DFT results

Task: estimate the DFT (PBEsol) result for ScInAl2N4 (space group I-4).
Answer: wavenumber of the lowest-lying optical phonon at the Brillouin zone centre (negative if imaginary) 185.1 1/cm, mean clamped-ion dielectric constant 6.009, orientation-averaged linear thermal expansion coefficient α_L(300 K) 3.249 ppm/°C, Grüneisen parameter at 300 K 0.711, isobaric heat capacity at 300 K 138.96 J/(mol K) and entropy (298.15 K) 119.52 J/(mol K)

Task: estimate the PBEsol+DMFT result for Hf2Fe6B (space group Fm-3m).
Answer: Sommerfeld coefficient γ 116.64 mJ/(mol K²)

Q: What does r2SCAN meta-GGA give for orthorhombic Ga8Pd3Mg3 (space group Immm, No. 71)?
A: The E_above_hull is 60 meV atom⁻¹, the E_coh is 3.22 eV atom⁻¹, the Fermi-level density of states is 0.29 per eV per atom, the bare electronic specific heat coefficient γ is 9.5 mJ/(mol K²) and the mass per unit volume is 6.44 g cm⁻³.

Task: estimate the r2SCAN meta-GGA result for CuInS2 (space group R3m).
Answer: E_above_hull 73 meV atom⁻¹, E_coh 3.62 eV atom⁻¹, Fermi-level density of states 0.09 per eV per atom, bare electronic specific heat coefficient γ 0.84 mJ/(mol K²) and mass per unit volume 4.74 g cm⁻³
As measured, CuInS2 (chalcopyrite, I-42d) has a density of 4.75 g/cm³.

Task: estimate the r2SCAN meta-GGA result for tetragonal Pt2TiScCa (space group I-4m2, No. 119).
Answer: E_above_hull 57 meV atom⁻¹, E_coh 5.39 eV atom⁻¹, Fermi-level density of states 0.88 per eV per atom, bare electronic specific heat coefficient γ 10.35 mJ/(mol K²), mass per unit volume 8.19 g cm⁻³ and formation enthalpy with spin-orbit coupling -0.955 eV atom⁻¹

Task: estimate the r2SCAN meta-GGA result for tetragonal GaMg2CuSe4 (space group I-42m, No. 121).
Answer: phonon entropy S_ph(50 K) 36.8 J/(mol K), phonon entropy S_ph(100 K) 100.8 J/(mol K), phonon entropy S_ph(200 K) 204.8 J/(mol K), phonon entropy S_ph(298 K) 276.0 J/(mol K), phonon entropy S_ph(600 K) 410.4 J/(mol K) and phonon entropy S_ph(1000 K) 511.2 J/(mol K)

Task: estimate the r2SCAN meta-GGA result for Sc4BiSb2As (space group P2/m).
Answer: E_above_hull 39 meV atom⁻¹, E_coh 4.43 eV atom⁻¹, Fermi-level density of states 0.14 per eV per atom, bare electronic specific heat coefficient γ 2.72 mJ/(mol K²), mass per unit volume 5.97 g cm⁻³ and formation enthalpy with spin-orbit coupling -1.129 eV atom⁻¹

Q: What does r2SCAN meta-GGA give for Ti10AuSn6 (space group P-31m)?
A: The E_above_hull is 8 meV atom⁻¹, the E_coh is 4.50 eV atom⁻¹, the Fermi-level density of states is 0.55 per eV per atom, the bare electronic specific heat coefficient γ is 22.1 mJ/(mol K²), the mass per unit volume is 7.14 g cm⁻³ and the formation enthalpy with spin-orbit coupling is -0.398 eV atom⁻¹.

Q: What does r2SCAN meta-GGA give for tetragonal Al2Zr3 (space group P4/mbm, No. 127)?
A: The E_above_hull is 42 meV atom⁻¹, the E_coh is 5.29 eV atom⁻¹, the Fermi-level density of states is 0.97 per eV per atom, the bare electronic specific heat coefficient γ is 11.45 mJ/(mol K²) and the mass per unit volume is 5.30 g cm⁻³.
In the lab, Al2Zr3 (P42/mnm) shows a density of 5.34 g/cm³ (X-ray density).

Task: estimate the r2SCAN meta-GGA result for AgZn3Al (space group Cm).
Answer: E_above_hull 40 meV atom⁻¹, E_coh 2.17 eV atom⁻¹, Fermi-level density of states 0.25 per eV per atom, bare electronic specific heat coefficient γ 2.95 mJ/(mol K²) and mass per unit volume 7.25 g cm⁻³

Q: What does DFT (PBEsol) give for hexagonal NbB4 (space group P6_3/mmc, No. 194)?
A: The wavenumber of the lowest-lying optical phonon at the Brillouin zone centre (negative if imaginary) is 128.5 1/cm, the orientation-averaged linear thermal expansion coefficient α_L(300 K) is 4.948 ppm/°C, the Grüneisen parameter at 300 K is 1.259, the isobaric heat capacity at 300 K is 77.70 J/(mol K) and the entropy (298.15 K) is 55.85 J/(mol K).

Task: estimate the r2SCAN meta-GGA result for orthorhombic Pt4VNb (space group Pmmm, No. 47).
Answer: E_above_hull 27 meV atom⁻¹, E_coh 6.32 eV atom⁻¹, Fermi-level density of states 0.49 per eV per atom, bare electronic specific heat coefficient γ 6.90 mJ/(mol K²), mass per unit volume 16.8 g cm⁻³ and formation enthalpy with spin-orbit coupling -0.663 eV atom⁻¹

Task: estimate the r2SCAN+rVV10 result for melt-quenched amorphous Sb0.15Se0.85 (remark: a learned potential made the glass).
Answer: S_vib(300 K) 5.44 k_B per atom and zero-point energy (ZPE) 23.0 meV atom⁻¹

Task: estimate the r2SCAN meta-GGA result for tetragonal La3Co2C2N3 (space group I4/mmm, No. 139).
Answer: E_above_hull 135 meV atom⁻¹, E_coh 5.87 eV atom⁻¹, Fermi-level density of states 0.27 per eV per atom, bare electronic specific heat coefficient γ 6.4 mJ/(mol K²) and mass per unit volume 7.42 g cm⁻³

Q: What does PBEsol+DMFT give for hexagonal Cr3Nb2N5 (space group P-6m2, No. 187)?
A: The Sommerfeld coefficient γ is 29.77 mJ/(mol K²).

Q: What does r2SCAN meta-GGA give for orthorhombic Cd3TlO4 (space group Pmn2_1, No. 31)?
A: The E_above_hull is 101 meV atom⁻¹, the E_coh is 3.11 eV atom⁻¹, the Fermi-level density of states is 0.24 per eV per atom, the bare electronic specific heat coefficient γ is 4.48 mJ/(mol K²), the mass per unit volume is 7.42 g cm⁻³ and the formation enthalpy with spin-orbit coupling is -1.016 eV atom⁻¹.